At the BEEF-vdW level, Cr1 In2 Ir2 Ni1 Ti2 [#115] (remark: another spin order may be lower) shows a net magnetisation of 1.24 μB per formula unit.

At the r2SCAN level, Ac1 Au5 In1 [#119] shows a net magnetisation of 0.00 μB per formula unit.